Calculated properties

We ran PBEsol on Be substituting for Pd (site 1 of 3) in PdSe (P42/m) (1 in 16) and found that its density of states within about 0.4 eV of the Fermi level is 0.283 states/eV per atom.
When Pd5PtAg2 (Immm, no. 71) is calculated with r2SCAN+D3(BJ)-ATM, the density of states within about 0.4 eV of the Fermi level is 0.958 states/eV per atom and the energy of mixing from Pd3Ag and Pt3Ag in the Cmmm structure is -18.11 meV/atom.
We ran HSEsol on HfTi5C3 (C2/m) and found that its density of states within about 0.4 eV of the Fermi level is 0.431 states/eV per atom.
We ran PBEsol on a neutral nitrogen interstitial in MgTa2Pd9 (P4/mmm, no. 123) (24-atom simulation cell) and found that its density of states within about 0.4 eV of the Fermi level is 0.316 states/eV per atom.
We ran r2SCAN on neutral antisite tungsten on the copper sublattice in W2CoPt4Cu (P4/mmm, no. 123) (32-atom simulation cell) and found that its density of states within about 0.4 eV of the Fermi level is 0.938 states/eV per atom, its net spin moment of the cell is 0.000 μB and its largest spin moment on one atom is 1.913 μB.
When a neutral Sn-on-Rh antisite (10-fold site) in HfRhSn (P-62c) (36-atom cell) is calculated with PBEsol, the density of states within about 0.4 eV of the Fermi level is 0.416 states/eV per atom.
We ran PBEsol on Ag substituting for Cu in CuInCrS4 (Imma) (1 in 4) and found that its density of states within about 0.4 eV of the Fermi level is 0.555 states/eV per atom, its spin polarisation near the Fermi level is 52.24 %, its net spin moment of the cell is 8.408 μB and its largest spin moment on one atom is 2.426 μB.
We ran r2SCAN on AgLaPdPtAl2 (P2/m, no. 10) (superlattice period 1 + 1) and found that its density of states within about 0.4 eV of the Fermi level is 0.484 states/eV per atom.
We ran OFR2 on arsenic incorporated on the nitrogen sublattice in θ-TaN (P-6m2, no. 187) (1 of 18 replaced) and found that its density of states within about 0.4 eV of the Fermi level is 0.055 states/eV per atom.
When a neutral vacant titanium site in ordered Ti2Ge0.5Si0.5 (P4/mcc, no. 124) (24-atom simulation cell) is calculated with N12, the density of states within about 0.4 eV of the Fermi level is 0.968 states/eV per atom.
When neutral antisite scandium on the palladium sublattice in Sc2PdAg (Fm-3m, no. 225) (32-atom simulation cell) is calculated with HSE06, the density of states within about 0.4 eV of the Fermi level is 0.587 states/eV per atom.
When TaNbAl6 (Cmmm) is calculated with LAK, the density of states within about 0.4 eV of the Fermi level is 0.145 states/eV per atom.
We ran GFN1-xTB (tight binding) on a neutral vacant sulfur site (site 1 of 4) in Ti2TaMoS8 (Imm2, no. 44) (24-atom simulation cell) (remark: doubtful: it relaxed to a cell whose proportions differ from the given one's by over 8%) and found that its density of states within about 0.4 eV of the Fermi level is 0.567 states/eV per atom.
We ran r2SCAN on CrIr3 (P2/m, no. 10) (remark: not the ground state) and found that its density of states within about 0.4 eV of the Fermi level is 0.844 states/eV per atom, its highest zone-centre vibration of the computed cell is 272.3 cm⁻¹ and its largest spin moment on one atom is 2.510 μB.
When silver incorporated on the copper sublattice in SrNiCuSi (P-6m2, no. 187) (1 of 8 replaced) is calculated with PBEsol, the density of states within about 0.4 eV of the Fermi level is 0.496 states/eV per atom.
We ran HSE06 on YRh2PtB (P2/m, no. 10) and found that its density of states within about 0.4 eV of the Fermi level is 0.058 states/eV per atom.